Computed values

Mn2ScO5(OH) [Cm] by r2SCAN meta-GGA → conventional cell volume 186.8 Å³, number of formula units Z 2
Ga4Al3As7 [R3m] by GFN1-xTB (tight binding) → conventional cell volume (hexagonal axes) 965.6 Å³, number of formula units Z 3
MnS [P6_3mc] by r2SCAN meta-GGA (remark: not the ground state) → conventional cell volume (4 atoms) 90.03 Å³
HfTi2VS8 [P2/m] by DFT (PBEsol) → conventional cell volume 219.8 Å³, number of formula units Z 1, volume per atom 18.32 Å³
Li2AgPb [F-43m] by DFT (PBEsol) → conventional cell volume (Z = 4) 291.9 Å³
In2AsBi [I-42d] by MS0 → conventional cell volume 526.7 Å³, number of atoms in the cell 16
SrAg2SnSe4 [I-42m] by PET-OMat-S (machine-learned potential) → conventional cell volume 444.5 Å³, number of formula units Z 2
MgCdIn4Se8 [F-43m] by PET-OMAD-S (machine-learned potential) → conventional cell volume 1456 Å³, number of formula units Z 4, volume per atom 26.00 Å³
YCo4Sn3Sb9 [R3] by r2SCAN meta-GGA → conventional cell volume (hexagonal axes) 1134 Å³, number of formula units Z 3, volume per atom 22.23 Å³
HfZrAl6 [Cmcm] by SevenNet-0 (machine-learned potential) → conventional cell volume (32 atoms) 554.6 Å³
GaPbIO6 [P312] by DFT (PBEsol) → conventional cell volume (Z = 1) 124.7 Å³
Sr2RuGa [R3m] by r2SCAN meta-GGA → conventional cell volume (hexagonal axes, 12 atoms) 395.5 Å³
double perovskite Sr2CoNbO6 [Fm-3m] by HSE06 hybrid DFT → conventional cell volume 464.8 Å³, number of formula units Z 4
Y4ScSiTe5 [C2/m] by r2SCAN meta-GGA → conventional cell volume (Z = 2) 664.1 Å³
WMoSe4 [Pmmn] by rev-vdW-DF2 → conventional cell volume 247.1 Å³, number of formula units Z 2
ZnSnN2 [Pmc21] by r²SCAN+rVV10 → conventional cell volume (8 atoms) 106.6 Å³, volume per atom 13.33 Å³
InAl2P2Sb [P3m1] by vdW-DF2 → conventional cell volume 161.7 Å³, number of formula units Z 1
Ga2AlSb3 [C222_1] by PET-OMat-S (machine-learned potential) → conventional cell volume 722.4 Å³, number of formula units Z 4
HfZrTi2O8 [I-4] by MACE-MPA-0+D3(BJ) (machine-learned potential) → conventional cell volume (24 atoms) 260.0 Å³
Ba3HfTi2O9 [Cmm2] by MACE-MPA-0 (machine-learned potential) → conventional cell volume 418.0 Å³, number of formula units Z 2, volume per atom 13.93 Å³
Ru2RhCo [P2/m] by SevenNet-l3i5 (machine-learned potential) → conventional cell volume (Z = 1) 53.17 Å³
BeCd2O3 [Imm2] by r2SCAN meta-GGA → conventional cell volume 149.6 Å³, number of atoms in the cell 12
NaBeBi [P63/mmc] by PET-OMat-S+D3(BJ) (machine-learned potential) → conventional cell volume (6 atoms) 140.9 Å³
K4Cd2CS2 [P4/mmm] by PET-OMat-S (machine-learned potential) → conventional cell volume (9 atoms) 253.6 Å³
InS [Pnnm] by DFT (PBE) → conventional cell volume (Z = 4) 208.8 Å³
ZnSe [P63/mmc] by r²SCAN+D3(BJ) → conventional cell volume 74.49 Å³, number of formula units Z 2, volume per atom 18.62 Å³
In3Sb2As [I4/mmm] by r2SCAN meta-GGA → conventional cell volume 318.8 Å³, number of atoms in the cell 12, volume per atom 26.56 Å³
CdZnTe2 [P-4m2] by MACE-MPA-0+D3(BJ) (machine-learned potential) → conventional cell volume 126.9 Å³, number of formula units Z 1
Li5Fe3Ti2O10 [P1] by r²SCAN+U → conventional cell volume 184.8 Å³, number of atoms in the cell 20
LaOCl [P4/nmm] by DFT (PBEsol) → conventional cell volume (Z = 2) 113.3 Å³, volume per atom 18.89 Å³
La4Pd3Al [Pmm2] by r2SCAN meta-GGA → conventional cell volume 212.9 Å³, number of atoms in the cell 8
ZnS [P3m1] by MACE-MPA-0 (machine-learned potential) → conventional cell volume 566.2 Å³, number of atoms in the cell 28